Calculated properties

Compound & Symmetry & System & Method & Remark & Result \\
\hline
triclinic O$_{7}$Pb$_{4}$Rb$_{2}$ & P$\bar{1}$, No. 2 & (001) slab, outermost layer 2 O, subsurface Pb$_{2}$O & r²SCAN & - & empty surface states below conduction bottom 0.35 eV; tensile surface stress averaged over directions 1.4 N/m \\
La3Ni2Zn2Si4 & Immm & - & r²SCAN & - & shear modulus 59.4 GPa; Young's modulus 148 GPa; Poisson ratio 0.24; density 6.03 g/cm³; hydrostatic bulk modulus 95.6 GPa; universal anisotropy index 0.09 \\
triclinic Ir$_{2}$Ni$_{2}$Rh$_{5}$ & P$\bar{1}$, No. 2 & - & r²SCAN & - & electrons per atom (filled shells, Ni 3d) 8.7; band centre from the Fermi level (filled shells, Ni 3d) -2.09 eV; electrons per atom (filled shells, Rh 4d) 8.2; band centre from the Fermi level (filled shells, Rh 4d) -3.19 eV; electrons per atom (filled shells, Ir 5d) 7.8; band centre from the Fermi level (filled shells, Ir 5d) -3.84 eV \\
orthorhombic CaCuLaNi & Amm2, No. 38 & (110) slab, 4.3 Å thick layer & r²SCAN & - & calculated band gap 0.00 eV \\
Ba2AuN & Cmcm & - & GGA-PBEsol & - & volume 26.0 Å³ per atom \\
orthorhombic PtSSi & Pca2$_{1}$, No. 29 & - & r²SCAN+SOC & - & undoped conductivity over relaxation time (a, 900 K) 0.0018 ×10¹⁸ per Ω m s; undoped conductivity over relaxation time (b, 900 K) 0.0015 ×10¹⁸ per Ω m s; undoped conductivity over relaxation time (c, 900 K) 0.0019 ×10¹⁸ per Ω m s \\
TlCuThSe3 & Cmcm & interstitial H & r²SCAN+rVV10 with HSE06 band edges & - & transition level above valence band (+1/0) 0.87 eV; transition level below conduction band (+1/0) 1.38 eV; transition level above valence band (0/-1) 0.94 eV; transition level below conduction band (0/-1) 1.31 eV \\
rhombohedral Li$_{4}$Sb$_{2}$Sn & R$\bar{3}$m, No. 166 & - & r²SCAN & - & energy above hull 63 meV/atom; cohesive energy 2.60 eV/atom; density 4.19 g/cm³; formation energy with spin-orbit coupling -0.506 eV/atom \\
cubic HfRu$_{2}$Sc & Fm$\bar{3}$m, No. 225 & - & r²SCAN & - & density 10.71 g/cm³; energy above competing phases -9 meV/atom; states at Fermi level 0.42 per eV per atom \\
rhombohedral AlCr$_{3}$Mn$_{2}$S$_{8}$ & R$\bar{3}$m, No. 166 & - & r²SCAN & - & nearest neighbours (Mn–S) 2.38 Å; nearest neighbours (Al–S) 2.41 Å; nearest neighbours (Cr–S) 2.42 Å \\
orthorhombic K$_{2}$PtTe$_{2}$ & Cmc2$_{1}$, No. 36 & - & PBE0-1/3+SOC & - & calculated smallest direct gap 3.316 eV \\
SrY2Sn2 & P4/mbm & - & r²SCAN & - & density 5.44 g/cm³ \\
tetragonal CdCu$_{2}$O$_{4}$ & I4$_{1}$/a, No. 88 & holes & r²SCAN+SOC & The undoped crystal's own electrons and holes change the coefficient by 10 μV/K or more up to 10¹⁹ per cm³ at 600 K and up to 10²⁰ at 900 K, and the second set's often at heavier doping and lower temperature too. Those values, of which some even have their sign reversed, hang on the gap, and on giving electrons and holes the same relaxation time. r2SCAN usually makes a gap too narrow. HSE06 gives these bands a gap of 1.76 eV & Seebeck coefficient at 600 K (doping 1e+18 per cm³) -83 μV/K; Seebeck coefficient at 600 K (doping 1e+19 per cm³) 486 μV/K; Seebeck coefficient at 600 K (doping 1e+20 per cm³) 359 μV/K; Seebeck coefficient at 600 K (doping 1e+21 per cm³) 175 μV/K \\
C8H12Ag2FeN4O2S2 & P21/c & - & r²SCAN+rVV10 & - & energy of formation -0.06 eV per atom \\
orthorhombic AgSSeY & Cmm2, No. 35 & - & r²SCAN & - & electron mass (along c) 0.27 m_e; electron mass (along b) 0.41 m_e; electron mass (along a) 0.95 m_e \\
Ir2PtNiAl4 & P4mm & (110) surface, 8.3 Å film & r²SCAN+rVV10 & - & work function 5.05 eV \\
monoclinic BrF$_{2}$HgK & P2$_{1}$/m, No. 11 & - & HSE & - & calculated band gap 3.70 eV \\
15R-CSi & R3m, No. 160 & under biaxial strain of +0.8% in the (11$\bar{2}$0) plane & MACE-MPA-0 (machine-learned potential) & - & energy relative to the unstrained cell 2.156 meV/atom; mean in-plane stress, positive in tension 4.044 GPa \\
monoclinic Ni$_{2}$Ru & C2/m, No. 12 & - & r²SCAN & - & shear modulus 116 GPa; Young's modulus 300 GPa; Poisson ratio 0.30; density 10.4 g/cm³; hydrostatic bulk modulus 244 GPa; universal anisotropy index 0.84 \\
Pd6AgZn & P4/mmm & - & r²SCAN & - & reflectance (450 nm) 62 %; reflectance (550 nm) 63 %; reflectance (633 nm) 65 %; reflectance (650 nm) 65 % \\
cubic PdYZn$_{4}$ & F$\bar{4}$3m, No. 216 & - & r²SCAN & - & states at the Fermi level per eV per atom of its element (Y 4d) 1.12; states at the Fermi level per eV per atom of its element (Pd 4d) 0.51; states at the Fermi level per eV per atom of its element (Zn 3d) 0.017 \\
CuAu-I ordered As$_{2}$GaIn & P$\bar{4}$m2, No. 115 & (Si$_\text{Ga}$–H$_\text{i}$) defect complex, ordered alloy structure & HSE & Si_Ga–H_i(+2) can rearrange into a lower defect; shallow levels aren't counted & highest stable charge 2 e \\
monoclinic Nb$_{6}$C$_{5}$(11$\bar{1}$) on a tetragonal CsN$_{3}$(101) substrate & - & - & r²SCAN+rVV10 with HSE06 band edges & this method failed a lab check: a barrier's change between two metals on one substrate & electron barrier 1.09 eV; hole barrier 4.31 eV \\
SrHf$_{x}$Ti$_{1-x}$O$_{3}$ (x = 0.75)–KTa$_{x}$Nb$_{1-x}$O$_{3}$ (x = 0.25) heterointerface, strained to KTa$_{0.5}$Nb$_{0.5}$O$_{3}$ (001) & - & - & a dielectric-dependent hybrid+SOC & - & hole barrier from the first layer into the second -0.211 eV; calculated first layer's gap 4.915 eV; calculated second layer's gap 3.020 eV \\